First-principles data

1. monoclinic AgAu6Nb (space group C2/m), -3.6% uniaxial strain along [001]: DFT (r2SCAN) lattice parameter a 9.120 angstrom, unit-cell parameter b 4.209 angstrom, c-axis length 8.054 angstrom, crystallographic density D_x 16.52 g/cm^3, mean nearest-neighbour (NN) spacing 2.845 angstrom, shortest Ag–neighbor distance in the first coordination shell 2.871 angstrom
2. trigonal LaMnO6Sb (space group P312), at 6 GPa: PET-OMat-S (machine-learned potential) cell volume per atom 13.0 Å³/atom
3. rhombohedral Lu2PtRu3 (space group R-3m): SevenNet-0 (machine-learned potential) cell volume per atom 17.7 Å³/atom
4. orthorhombic AlCaCsF6 (space group Imma): DFT (r2SCAN) (remark: has imaginary modes; without LO-TO splitting) highest phonon wavenumber at q = 0 (without LO–TO splitting) 630 1/cm
5. rhombohedral Cl6CoLi2Mn (space group R3): r²SCAN+U shifted to the HSE06 gap RI at 589 nm (polarization ⊥ c) 1.84, c-axis refractive index at 589 nm 1.85
6. cubic HgKRbSe (space group F-43m): hybrid DFT (HSE06) theoretical VBM–CBM gap 2.65 eV
7. OsOCl2 (space group Immm): r²SCAN+rVV10 and HSE06 largest ω_LO among the polar modes 950 1/cm
8. monoclinic CuC4N2H4Cl2 (space group C2/m), 2D sheet, 2 layers: HSE06+D3 theoretical VBM–CBM gap 2.98 eV
9. As2S3 (space group P63), temperature: 600, bands: hse06, carriers: electrons, doping: 21: strained cells' stresses (r²SCAN+rVV10) longitudinal modulus used as AMSET input 32 GPa
10. orthorhombic Au4S3Tl2 (space group Pmmn): DFT (r2SCAN) low-frequency dielectric constant 19.5
11. trigonal potassium hexafluoropalladate(IV) (K2PdF6) (space group P-3m1), at 300 K: DFT (r2SCAN) frequency below which phonons contribute 50% of κ_L 54 1/cm, frequency below which phonons contribute 90% of κ_L 226 1/cm
12. Pb in place of Ge or Si at the interface of Si0.5Ge0.5 on Ge(001), 1.55×10¹⁴ per cm²: DFT (r2SCAN) (remark: the alloy is an ordered stand-in) E(impurity at interface) − E(impurity in bulk Ge) -0.02 eV, E_seg (relative to bulk Si0.5Ge0.5) -0.06 eV, solute partitioning energy from germanium into Si0.5Ge0.5 0.04 eV, change in the band offsets of Si0.5Ge0.5 relative to Ge 0.00 eV
13. trigonal BiCl6PbTl (space group P-31c): r²SCAN+rVV10 Bi quadrupolar coupling magnitude 23.6 MHz, highest Bi NQR frequency 3.93 MHz, EFG tensor eigenvalue V_zz for Cl -7.63 ×10²¹ V/m², quadrupole asymmetry parameter for chlorine 0.92, Cl quadrupolar coupling magnitude 15.1 MHz, highest Cl NQR frequency 8.54 MHz
14. Bi3ScS6 (space group R-3): r²SCAN+rVV10 EFG tensor eigenvalue V_zz for Bi 9.77 ×10²¹ V/m², quadrupole asymmetry parameter for bismuth 0.40, Bi quadrupolar coupling magnitude 99.6 MHz, highest Bi NQR frequency 16.4 MHz
15. WC-type niobium(III) nitride, single tellurium impurity atom: DFT (r2SCAN) (remark: it replaces Nb; with a chemical potential of -1.63 eV for the replaced atom) solution enthalpy referenced to the pure solute element 5.24 eV
16. tetragonal HgMgTe2 (space group I-42d), gadolinium at the mercury position: hybrid DFT (HSE06) (remark: 4f levels left out) (+/0) CTL above the VBM 1.62 eV, (+/0) CTL below the CBM 0.01 eV
17. orthorhombic Ag2Cr3S8Ta (space group P222_1): DFT (r2SCAN) magnetic moment at the Ta site 0.06 μ_B
18. orthorhombic NiPTe (space group Pbcn): r²SCAN+rVV10 electronic DOS at the Fermi energy 0.27 per eV per atom
19. triclinic CrLi4O9P2 (space group P-1): r²SCAN+U d_NN(P–O) 1.51 angstrom, d_NN(Cr–O) 1.77 angstrom, d_NN(Li–O) 1.80 angstrom
20. triclinic HKO10P3Sm (space group P-1): DFT (r2SCAN) ε_inf 2.55, vibrational part of the static dielectric constant 4.40, refractive index n 1.60, Δn 0.040, sub-bandgap reflectance 0.053, electronic contribution to the polarizability 17.2 Å³ per formula unit
21. orthorhombic dirhodium trisulfide (Rh2S3) (space group Pbcn), on the r2SCAN structure: DD-r²SCANH with spin-orbit coupling theoretical min. direct gap 0.73 eV [expt.: band gap 0.8 eV (orthorhombic, thermal gap)]
22. NbNi4In (space group Cmcm): DFT (r2SCAN) average Bader volume of Nb 12.9 Å^3, average Bader volume of Ni 12.6 Å^3, average Bader volume of In 18.4 Å^3
23. tetragonal IrPd2Sc3 (space group P4/mmm): DFT (r2SCAN) shear modulus of elasticity 45.6 GPa, Young's modulus of elasticity 123 GPa, Poisson coefficient 0.35, crystallographic density D_x 8.59 g/cm^3, bulk modulus −V(∂P/∂V) 137 GPa, A^U 0.30
24. tetragonal AuBa2CoN (space group P4/mmm): PET-OMat-S (machine-learned potential) minimum optical phonon frequency ω_min at the Γ point (imaginary modes negative) 44.98 1/cm
25. orthorhombic RuSiTi(010) (space group Pnma), 7.9 Å film: hybrid DFT (HSE06) workfunction 4.68 eV
26. rhombohedral MoNi4 (space group R-3m): DFT (PBEsol) (remark: doubtful) electronic DOS in a window of about ±0.2 eV centered on the Fermi energy 1.596 states/eV per atom
27. Ta4Rh5 (space group I4/mmm): DFT (r2SCAN) E_form -0.54 eV/atom
28. Tl3HgCd2F9 (space group P-3m1): DFT (r2SCAN) E_form -2.07 eV/atom
29. orthorhombic CdMg3O4 (space group Cmmm): DFT (r2SCAN) average QTAIM charge of Mg 1.75 e, average QTAIM charge of Cd 1.21 e, average QTAIM charge of O -1.61 e
30. orthorhombic S4Sb2Yb(001) (space group Pnma), terminated by Sb over S and S: DFT (r2SCAN) workfunction 4.74 eV
31. La4AsO2 (space group C2/m): r²SCAN+rVV10 theoretical VBM–CBM gap 0.00 eV
32. orthorhombic Co2Ta3W (space group Fmm2): PET-OMat-S (machine-learned potential) minimum optical phonon frequency ω_min at the Γ point (imaginary modes negative) 91.80 1/cm